Calculated properties

TbErAg$_2$Se$_4$ in Cmm2, no. 35, Zr$_{\mathrm{Tb}}$
functional: r2SCAN with HSE06 band edges
remark: further charges may be stable
number of unpaired non-4f electrons (q = +1): 0.00
number of unpaired non-4f electrons (q = 0): 1

RbSmO$_2$ in R$\bar{3}$m, no. 166, Sm$_{\mathrm{i}}$
functional: r2SCAN with HSE06 band edges
remark: further charges may be stable
number of unpaired non-4f electrons (q = +3): 0.00
number of unpaired non-4f electrons (q = +2): 1
number of unpaired non-4f electrons (q = +1): 2